| crystal | space group | case | functional | result |
|---|---|---|---|---|
| (0 0 1)-oriented Al₃O₃N surface | Pnma, No. 62 | terminated by half a plane of Al₂O₄, with Al beneath | DFT (r2SCAN) | outer atoms move out from slab middle (Al) -0.20 Å; outer atoms move out from slab middle (O) 0.17 Å |
| (101̄0)-oriented CuDyGe surface | P6₃mc, No. 186 | terminated by half a plane of Dy, with CuGe beneath | DFT (r2SCAN) | outer atoms move out from slab middle (Dy) -0.28 Å |
| (0 1 0)-oriented VTiLa₂N₅ surface | Cmc2₁, No. 36 | terminated by half a plane of N, with N beneath | DFT (r2SCAN) | outer atoms move out from slab middle (N) -0.26 Å |
| (101̄0)-oriented AlTi₃C₂ surface | P6₃/mmc, No. 194 | terminated by half a plane of TiAl, with TiC beneath | DFT (r2SCAN) | outer atoms move out from slab middle (Ti) -0.22 Å; outer atoms move out from slab middle (Al) -0.35 Å |
| (1 1 1)-oriented Ga₄CaO₇ surface | C2/c, No. 15 | Ca-terminated, with Ga beneath | DFT (r2SCAN) | outer atoms move out from slab middle (Ca) -0.01 Å |
| (0 0 1)-oriented La₄B₄Br₅ surface | C2/m, No. 12 | terminated by half a plane of Br, with Br and La beneath | r²SCAN+rVV10 | outer atoms move out from slab middle (Br) 0.69 Å |
| (1 1 1̄)-oriented patronite VS₄ surface | C2/c, No. 15 | terminated by 2 S, with S beneath | r²SCAN+rVV10 | outer atoms move out from slab middle (S) 0.01 Å |
| (1 0 0)-oriented CrLaSe₃ surface | Pnma, No. 62 | Se-terminated, with La beneath | DFT (r2SCAN) | outer atoms move out from slab middle (Se) 0.11 Å |
| (2 0 1̄)-oriented AgGeSeS₂ surface | C2/m, No. 12 | Se-terminated, with Ag beneath | r²SCAN+rVV10 | outer atoms move out from slab middle (Se) -0.09 Å |
| (1 1 1)-oriented In₅Th₃ surface | Cmcm, No. 63 | Th-terminated, with Th and 3 In beneath | DFT (r2SCAN) | outer atoms move out from slab middle (Th) -0.26 Å |
| (1 0 0)-oriented Au₂Y₇Te₂ surface | Imm2, No. 44 | Au2Y7Te2-terminated, with Au2Y7Te2 beneath | DFT (r2SCAN) | outer atoms move out from slab middle (Au) -0.20 Å |
| TaNb2B4 | Immm | (011) surface, ending in half a plane of Ta over Nb | DFT (r2SCAN) | outer atoms move out from slab middle (Ta) -0.21 Å |